[r²SCAN] Ti2V2Mo3 (space group C2/m): electrons per atom (filled shells, Ti 3d) = 2.9, band centre from the Fermi level (filled shells, Ti 3d) = -1.48 eV, electrons per atom (filled shells, V 3d) = 3.9, band centre from the Fermi level (filled shells, V 3d) = -1.46 eV, electrons per atom (filled shells, Mo 4d) = 5.3, band centre from the Fermi level (filled shells, Mo 4d) = -2.27 eV
[r²SCAN] MgRuPtGa (space group Pmmm): electrons per atom (filled shells, Ru 4d) = 7.7, band centre from the Fermi level (filled shells, Ru 4d) = -1.63 eV, electrons per atom (filled shells, Pt 5d) = 9.2, band centre from the Fermi level (filled shells, Pt 5d) = -3.28 eV, electrons per atom (filled shells, Ga 4s) = 1.2, band centre from the Fermi level (filled shells, Ga 4s) = -7.15 eV